Computed values

BLYP predicts that an antimony substitutional on tellurium (next to 3 Cd and 1 Hg) in MgCd2Hg4Te7 (Cm) (1-in-21 replacement) has a calculated gap between filled and empty levels of 0.000 eV. DFT (r2SCAN) predicts that YNi2P2 (I4/mmm) has a states at the Fermi level per eV per atom of its element (Y 4d) of 0.29, a states at the Fermi level per eV per atom of its element (Ni 3d) of 0.36 and a states at the Fermi level per eV per atom of its element (P 3p) of 0.18. DFT-PBEsol predicts that SrCuGe (P63/mmc) (+1.6% isotropic strain within the (11-20) plane) has a volume of 23.2 Å³ per atom. r2SCAN+rVV10 gives PtN2S2 (C2/m) an energy above hull of 20 meV/atom, a cohesive energy of 4.64 eV/atom, a density of 4.81 g/cm³ and a formation energy with spin-orbit coupling of -0.267 eV/atom. DFT (r2SCAN) predicts that MgZr(BO3)2 (C2/c) has a density of 4.31 g/cm³, an energy above competing phases of 35 meV/atom and a cohesive energy of 6.70 eV/atom. r2SCAN+rVV10 with HSE06 band edges gives Zr(0001) [P63/mmc] on top of FeS2(100) [Pa-3] (remark: this method failed a lab check: a barrier's change between two metals on one substrate) an electron barrier of 0.41 eV and a hole barrier of 1.83 eV. DFT (r2SCAN) gives SrYAl3O7 (Cmm2) a largest Pockels coefficient of 0.69 pm/V, a largest n3r of 3.64 pm/V and a largest n3r over the permittivity along the field of 0.46 pm/V. DFT (r2SCAN) predicts that Y2ZnIn3 (P63/mmc) has an interband ε2 (0.5 eV) of 48, an interband ε2 (0.75 eV) of 30, an interband ε2 (1 eV) of 25, an interband ε2 (1.25 eV) of 25, an interband ε2 (1.5 eV) of 24 and an interband ε2 (2 eV) of 22. DFT-PBEsol predicts that Fe2Mo (P63/mmc) (+0.75% isotropic strain within the (11-20) plane) (remark: doubtful) has a volume of 11.8 Å³ per atom. DFT (r2SCAN) predicts that BaIn3Sn (Cmcm) has a nearest neighbours (In–Sn) of 2.85 Å, a nearest neighbours (In–In) of 2.96 Å and a nearest neighbours (Ba–In) of 3.84 Å. DFT (r2SCAN) predicts that Y8As3PS3 (R-3m) has a colour CIELAB (L*) of 52, a colour CIELAB (a*) of 2, a colour CIELAB (b*) of -10 and a colour CIELAB (C*) of 11. MS2 predicts that VNb6In (Pm-3) has a density of states within about 0.2 eV of the Fermi level of 1.053 states/eV per atom. hybrid DFT (HSE06) gives a random alloy of Bi0.5Lu1.5Sn2O7 (Fd-3m) a calculated band gap with spin-orbit coupling of 4.44 eV. r2SCAN+U gives Y2CoF8 (C2/m) a shear modulus of 37.4 GPa, a Young's modulus of 98.4 GPa, a Poisson ratio of 0.32, a density of 4.45 g/cm³, a hydrostatic bulk modulus of 85.7 GPa and a universal anisotropy index of 4.1. DFT (r2SCAN) predicts that PtNi7 (Cmmm) (+2.4% biaxial strain in the (001) plane) has a net moment of 0.70 μB per atom. r2SCAN shifted to the HSE06 gap gives Ag2Cr2SiS6 (C2/m) a calculated onset above band gap of 0.30 eV, an onset of direct absorption at 10 per μm of 2.99 eV, a direct absorption at 589 nm of 0.00 per μm and an efficiency of an ideal solar cell 0.5 μm thick by direct absorption of 7.6 %. r2SCAN+rVV10 predicts that TiN(001) deposited on GaN(11−20) (wurtzite type) has a spacing of 2.18 Å. DFT (r2SCAN) predicts that HfReSi (P-62m) has a nearest neighbours (Re–Si) of 2.45 Å and a nearest neighbours (Hf–Si) of 2.71 Å. BLYP predicts that a tin substitutional on chromium (next to 2 Cr and 6 V) in V3Cr3Mn2 (Pmmm) (1-in-12 replacement) has a density of states within about 0.4 eV of the Fermi level of 0.706 states/eV per atom. DFT (r2SCAN) predicts that Y3HfN4 (Cmmm) has a bulk modulus of 196 GPa. r2SCAN+U predicts that Sr8Cr3RuO16 (I422) has an elastic constant (C11) of 249 GPa, an elastic constant (C12) of 80.7 GPa, an elastic constant (C13) of 78.4 GPa, an elastic constant (C33) of 250 GPa, an elastic constant (C44) of 70.4 GPa and an elastic constant (C66) of 93.3 GPa. DFT (r2SCAN) gives conichalcite (CaCu(AsO4)(OH)) (for T = 300 K) a lattice thermal conductivity (a) of 3.6 W/(m K), a lattice thermal conductivity (b) of 3.0 W/(m K) and a lattice thermal conductivity (c) of 2.1 W/(m K). DFT (r2SCAN) predicts that Cs2ScBr5 (P4/mmm) (lattice parameters set to Cs2ScCl5 values) has an elastic constant C33 of 80.90 GPa, an elastic constant C44 of 11.11 GPa, a Poisson's ratio (Hill average) of 0.302, a longitudinal speed of sound in a polycrystal of 3.053 km/s, a transverse speed of sound in a polycrystal of 1.624 km/s and an elastic Debye temperature of 164.5 K. DFT (r2SCAN) predicts that HfTi3N4 (Pm-3m) (at 600 K) has a cubic forces at classical thermal displacements percent of harmonic of 16, a four phonon percent of heat carrying phonons scattering of 17 and a tunnelling percent of conductivity of 3. DFT (r2SCAN) predicts that Zr4InAlN2 (P-6m2) has a plasma frequency of 3.62 eV, a rms Fermi velocity of 4.92 ×10⁵ m/s, a resistivity times mean free path of 19.7 ×10⁻¹⁶ Ω m², a lowest plasma frequency of 2.60 eV, a highest plasma frequency of 4.03 eV and a resistivity times mean free path along best axis of 16.5 ×10⁻¹⁶ Ω m². DFT (r2SCAN) gives TbAg8Al4 (I4/mmm) a volume of 18.2 Å³ per atom. r2SCAN+rVV10 predicts that AuSnTe (P213) has a calculated band gap with spin-orbit coupling of 0.00 eV. r2SCAN+rVV10 predicts that ZrMoSe3Te (P3m1) (at a pressure of 1 GPa) has a lattice constant a of 3.496 Å, a lattice constant c of 13.26 Å, a density of 6.527 g/cm³, a mean distance to the nearest neighbour of 2.643 Å, a shortest distance from Mo to its first shell of neighbours of 2.572 Å and a longest distance from Mo to its first shell of neighbours of 2.574 Å. r2SCAN+rVV10 with HSE06 band edges gives MgI2/ZrSeS bilayer (remark: this method failed a lab check: barrier for holes) a hole barrier from the lower sheet into the upper of 0.507 eV. r2SCAN with the coupling to phonons gives Sc2BiTe (Pbcm) a Sommerfeld coefficient γ in r2SCAN of 5.55 mJ/(mol K²). DFT (r2SCAN) gives Li2ZrS3 (C2/m) a density of 3.09 g/cm³, an energy above competing phases of -49 meV/atom and a cohesive energy of 4.68 eV/atom. r2SCAN+rVV10 gives NaScPuCl6 (P-31c) a sizes of spin moments (with spin-orbit coupling, Sc) of 0.30 μB, a sizes of spin moments (with spin-orbit coupling, Pu) of 4.93 μB and a net spin moment (with spin-orbit coupling) of 5.86 μB per formula unit.